According to r²SCAN + spin-orbit coupling, IrBr₂Cl (space group C2/m, no. 12) has an electronic band gap at the r2SCAN+SOC level of 1.84 eV. At the r2SCAN meta-GGA level, Ba₃Pt₃Ga (space group C2/m, no. 12) shows a calculated band gap in the presence of spin-orbit coupling of 0.00 eV. According to r2SCAN meta-GGA, Mg₂Ag₃In (space group C2/c, no. 15) has a real relative permittivity (n² − k²) at 633 nm of -22 and an absorptive part ε2 of the complex permittivity for 633 nm light of 20. At the r²SCAN+rVV10 level, glassy Ga–Sn–Zn–O (14 at.% Ga, 13.2 at.% Sn, 12.8 at.% Zn and 60.1 at.% O) (remark: a learned potential made the glass) shows a harmonic heat capacity at 500 K of 0.515 J g⁻¹ K⁻¹ and a harmonic heat capacity at 600 K of 0.532 J g⁻¹ K⁻¹. At the r2SCAN meta-GGA level, Na₂Ca₃BiO₆ (space group C2/m, no. 12) shows a mean Bader atomic volume of sodium of 8.0 Å3, a mean Bader atomic volume of calcium of 11.6 Å3, a mean Bader atomic volume of bismuth of 16.4 Å3 and a mean Bader atomic volume of oxygen of 16.0 Å3. According to r2SCAN meta-GGA, CsRbCu2SSe (space group Amm2) (1 + 1 superlattice) has an atomic volume of 34 Å³/atom. At the r²SCAN+rVV10 level, Y4GaTe3 (space group Cmmm) shows a mean imaginary part of the interband dielectric function from 800 to 2500 nm of 13. At the r2SCAN meta-GGA level, AgAuF₆ (space group P312, no. 149) (remark: signs depend on the cell's orientation) shows a linear electro-optic coefficient r22 of 30.5 pm/V and a linear electro-optic coefficient r41 of 0.71 pm/V. At the r²SCAN with HSE06 band edges level, Oᵢ in Mg₃ZnO₄ (space group Pm3̄m, no. 221) (in the growth that favours it most) (remark: further charges may be stable) shows a ΔEf(q = 0) with the Fermi energy at the VBM of 3.55 eV, a ΔEf(q = -1) with the Fermi energy at the VBM of 7.31 eV and a ΔEf(q = -2) with the Fermi energy at the VBM of 10.96 eV. According to r2SCAN meta-GGA, V₄W₃Ru (space group Pmmm, no. 47) has a spectral width of the hyperbolic regime of 0.00 eV and a mean imaginary part of the interband dielectric function from 800 to 2500 nm of 44. According to EAM (force field), Mg₂NiCu₃ (space group R3̄m, no. 166) has an elastic tensor component C44 of 36.21 GPa, a Poisson's ratio (Voigt–Reuss–Hill average) of 0.346, a longitudinal sound speed in the polycrystalline material of 5.487 km s⁻¹, a transverse elastic wave velocity in the polycrystal of 2.664 km s⁻¹ and a Debye temperature derived from elastic moduli of 360.5 K. At the r2SCAN meta-GGA level, Au₂Ag₃ (space group R3̄m, no. 166) shows an atomic volume of 17 Å³/atom. According to r2SCAN meta-GGA, La₂Ir₃CuGe₄ (space group P4̄m2, no. 115) has an intraband plasma frequency of 3.87 eV, an RMS Fermi velocity of 4.65 ×10⁵ m/s, a resistivity–mean free path product (ρλ) of 16.4 ×10⁻¹⁶ Ω m², a ħω_p,min of 1.93 eV, a largest principal plasma frequency of 4.54 eV and a resistivity scaling figure of merit ρλ for the best axis of 12.1 ×10⁻¹⁶ Ω m². According to r2SCAN meta-GGA, MgRh₂Ge₂ (space group P2₁/m, no. 11) has an electric field gradient Vzz at Mg of 2.41 ×10²¹ V/m², a Mg quadrupolar asymmetry parameter ηQ of 0.46, a Mg quadrupolar coupling constant CQ (absolute value) of 11.6 MHz and a highest ν_NQR(Mg) of 3.34 MHz. According to r2SCAN meta-GGA, EuGeF6 (space group Fm-3m) has a B/G of 2.73, a speed of sound (longitudinal) of 4.78 km s⁻¹, a transverse sound velocity of 2.37 km s⁻¹, a mean sound speed of 2.66 km s⁻¹, a characteristic Debye temperature Θ of 298 K and a minimum lattice thermal conductivity of 0.75 W/m·K. At the r2SCAN meta-GGA level, Sc₂FeGa₈ (space group P4/mmm, no. 123) shows a shear elastic modulus of 53.9 GPa, a Young's modulus of 134 GPa, a Poisson's ratio (μ) of 0.25, a calculated density of 6.48 g/cm³, a bulk modulus of 88.9 GPa and a Ranganathan–Ostoja-Starzewski anisotropy index of 0.11. At the HSE06 hybrid DFT level, CsNaHgS₂ (space group Cmme, no. 67) shows a calculated energy gap of 3.5 eV. At the r2SCAN meta-GGA level, Mg₃Pd₃In (space group R3̄m, no. 166) shows a mean imaginary part of the interband dielectric function from 800 to 2500 nm of 43. According to r2SCAN meta-GGA, CaLuO(BO₃) (space group Pnma, no. 62) has a ΔE(VB1–VB2) of 0.00 eV. At the r2SCAN meta-GGA level, La₂YMgFe (space group P4/mmm, no. 123) shows a 5d-projected electron count per La site in the occupied bands of 2.6, a mean energy of the filled lanthanum 5d states measured from the Fermi level of -1.54 eV, a 4f-projected electron count per La site in the occupied bands of 0.2, a mean energy of the filled lanthanum 4f states measured from the Fermi level of -1.01 eV, a 4d-projected electron count per Y site in the occupied bands of 1.9 and a mean energy of the filled yttrium 4d states measured from the Fermi level of -1.26 eV. At the r2SCAN meta-GGA level, Y₃Au₄Al₄ (space group Immm, no. 71) shows a single-crystal elastic constant C44 of 43.3 GPa, a single-crystal elastic constant C55 of 42.5 GPa and a single-crystal elastic constant C66 of 74.9 GPa. According to DD-RSH-CAM, Va_{O} in yttrium oxytelluride (Y₂O₂Te) (space group I4/mmm, no. 139) (remark: further charges may be stable) has a (+2/+1) defect level above the top of the valence band of 0.64 eV, a (+2/+1) defect level below the bottom of the conduction band of 1.29 eV, a (+1/0) defect level above the top of the valence band of 1.53 eV and a (+1/0) defect level below the bottom of the conduction band of 0.40 eV. At the r²SCAN+rVV10 shifted to the HSE06 gap level, RbCaBrCl₂ (space group P4mm, no. 99) shows a direct optical absorption onset E_onset at 1 μm⁻¹ of 6.24 eV, a calculated absorption onset relative to the band gap of 0.29 eV, a direct optical absorption onset E_onset at 10 μm⁻¹ of 6.80 eV, an α_dir(589 nm) of 0.00 per μm and an ideal PCE at 0.5 μm absorber thickness (direct transitions only) of 0.0 %. At the GGA-PBEsol level, HfPt₃Cu₂Be₁₂ (space group Imm2, no. 44) shows a bulk modulus K of 177 GPa. At the r²SCAN + spin-orbit coupling level, Y₃Cr₂N₆ (space group C2/m, no. 12) shows a magnetocrystalline energy of 0.040 meV per magnetic atom. At the r2SCAN meta-GGA level, BaCuN (space group C2/c, no. 15) shows a fraction of incident sunlight absorbed by an opaque specimen of 71 %, a luminous transmittance of a 10 nm thick film of 51 %, a spectral width of the hyperbolic regime of 0.00 eV and a mean imaginary part of the interband dielectric function from 800 to 2500 nm of 3.2. According to r²SCAN with HSE06 band edges, Mg on Ca's site in Ca3(PO4)2 (space group R-3m) (site 3a at 0 0 0) has a zero-phonon transition energy for hole capture by the q = -4 defect of 6.29 eV, a Franck-Condon shift dFC for capture of a hole by a center of charge -4 of 1.45 eV, a mean energy of the phonons coupled to hole capture by a centre of charge -4 of 62 meV, a S (Huang–Rhys, lower bound) for h⁺ capture at q = -4 of 23.5, a classical NMP hole-capture barrier (initial charge state -4) of 4.03 eV and a luminescence band maximum for radiative capture of a hole by the defect with charge -4 of 4.83 eV. At the HSE06 hybrid DFT level, Na₂AgSbCl₈ (space group P2/m, no. 10) shows a calculated energy gap of 0.9 eV. At the PBEsol+DMFT level, Mo₂Ag₃Co₃ (space group Amm2, no. 38) (-3% uniaxial strain along [010]) shows a largest paramagnetic-state d-shell local moment at long times of 0.323 Bohr magnetons, a largest unscreened (instantaneous) d-shell local moment of 1.868 Bohr magnetons and a QP mass enhancement of 1.421. At the r²SCAN+rVV10 level, Tl₅SbS₆ (space group C2/m, no. 12) shows an electric field gradient Vzz at Sb of 1.64 ×10²¹ V/m², a Sb quadrupolar asymmetry parameter ηQ of 0.32, a Sb quadrupolar coupling constant CQ (absolute value) of 21.6 MHz and a highest ν_NQR(Sb) of 6.34 MHz. At the PBEsol+DMFT level, BaPd₂Si (space group P6₃/mmc, no. 194) shows a largest paramagnetic-state d-shell local moment at long times of 0.016 Bohr magnetons, a largest unscreened (instantaneous) d-shell local moment of 0.627 Bohr magnetons and a QP mass enhancement of 1.008. According to r2SCAN meta-GGA, Ba₂Mn₂OSe₂F₂ (space group I4/mmm, no. 139) has an electric field gradient Vzz at Ba of 0.39 ×10²¹ V/m², a Ba quadrupolar asymmetry parameter ηQ of 0.00, a Ba quadrupolar coupling constant CQ (absolute value) of 2.22 MHz, a highest ν_NQR(Ba) of 1.11 MHz, an electric field gradient Vzz at Mn of -6.79 ×10²¹ V/m² and a Mn quadrupolar asymmetry parameter ηQ of 0.12.